First-principles data

Calculations on MgPd2Sb2 (Pmmn) with r2SCAN yield a nearest-neighbour bond length d(Mg–Pd) of 2.76 Å and a nearest-neighbour bond length d(Pd–Sb) of 2.76 Å.

With r²SCAN+SOC, we obtain for holes in the valence band of Sr3B2N4 (#221) a S at carrier concentration 1e+18 cm⁻³ and T = 300 K of 571 μV/K, a S at carrier concentration 1e+19 cm⁻³ and T = 300 K of 374 μV/K, a S at carrier concentration 1e+20 cm⁻³ and T = 300 K of 190 μV/K and a S at carrier concentration 1e+21 cm⁻³ and T = 300 K of 58 μV/K.

Calculations on InGaAl3N5 (R3m) with r2SCAN yield a m_h* (harmonic average over directions) of 0.709 m_0.

Calculations on ScTiCu4ZnAl (P4/mmm) with r2SCAN yield a N_3d(E_F) of Sc in states/(eV·Sc atom) of 0.81, a N_3d(E_F) of Ti in states/(eV·Ti atom) of 1.13, a N_3d(E_F) of Cu in states/(eV·Cu atom) of 0.11, a N_3d(E_F) of Zn in states/(eV·Zn atom) of 0.008 and a N_3p(E_F) of Al in states/(eV·Al atom) of 0.24.

With r2SCAN, we obtain for Ti3CuGa3 (#12) a C46 of 1.0 GPa.

With r2SCAN, we obtain for CuMg2InS4 (#121) (at T = 600 K) a 50% thermal conductivity accumulation frequency at 100 nm grain size of 52 cm-1 and a 90% thermal conductivity accumulation frequency at 100 nm grain size of 131 cm-1.

With r²SCAN+SOC, we obtain for Rh3Bi2S2 (C2/m) (remark: The undoped crystal's own electrons and holes change the coefficient by 10 μV/K or more up to 10²¹ per cm³ at 300 K, up to 10²¹ at 600 K and up to 10²¹ at 900 K, and the second set's often at heavier doping and lower temperature too. Those values, of which some even have their sign reversed, hang on the overlap, and on giving electrons and holes the same relaxation time. r2SCAN can close a real gap) a largest principal value of the undoped σ/τ tensor at 300 K of 100 ×10¹⁸ per Ω m s, a largest principal value of the undoped σ/τ tensor at 600 K of 99 ×10¹⁸ per Ω m s, a largest principal value of the undoped σ/τ tensor at 900 K of 97 ×10¹⁸ per Ω m s, an intrinsic conductivity per relaxation time σ/τ at 300 K along the second most conductive axis of 90 ×10¹⁸ per Ω m s, an intrinsic conductivity per relaxation time σ/τ at 600 K along the second most conductive axis of 90 ×10¹⁸ per Ω m s and an intrinsic conductivity per relaxation time σ/τ at 900 K along the second most conductive axis of 88 ×10¹⁸ per Ω m s.

Calculations on Rb4HCl2F (P2/m) with r²SCAN+rVV10 yield a 2p-projected electron count per F site in the occupied bands of 5.8 and a normalized first moment of the occupied F 2p projected density of states about the VBM of -2.82 eV.

Calculations on VMo6 (R-3m) with r2SCAN yield a bulk modulus B_0 of 263 GPa.

With r2SCAN, we obtain for Ta3MoMn8 (#156) a Mo-site V_zz of 3.70 ×10²¹ V/m², an electric field gradient asymmetry η at the molybdenum nucleus of 0.59, an abs(C_Q) for Mo of 1.97 MHz and a position of the highest-frequency peak in the molybdenum NQR spectrum of 0.557 MHz.

Calculations on BaMgVF7 (#14) with r²SCAN+U yield a C46 of -8.5 GPa.

Calculations on Ti7Rh4Ir2B8 (Pm) with r2SCAN yield a mean Ti Bader volume of 8.6 Å^3, a mean Rh Bader volume of 16.3 Å^3, a mean Ir Bader volume of 18.2 Å^3 and a mean B Bader volume of 9.0 Å^3.

Calculations on SrTi4(AsO4)6 (#148) with r2SCAN yield a convex hull distance ΔE_hull of 0.0 meV/atom, a cohesive energy of the solid of 5.19 eV/atom and a density of 3.75 g/cc.

With r²SCAN+rVV10 with HSE06 band edges, we obtain for a Sb self-interstitial in stibnite (antimony trisulfide) a ZPL energy for hole capture by the +2 charge state of 1.09 eV, an average phonon energy for hole capture in charge state +2 of 33 meV and an emission linewidth at 300 K for hole capture by the +2 charge state of 0.36 eV.

Calculations on Cu13MoSi3S16 (P-43n) with r2SCAN yield a calculated energy band gap of 0.00 eV.

With PBEsol, we obtain for Y3Ir2Pd (#123) a lowest zone-center optical phonon frequency (negative if imaginary) of 61.86 cm-1, a ρ_ph(300 K) along c of 8.748 micro-ohm cm and an electron mean free path at 300 K of 13.04 nm.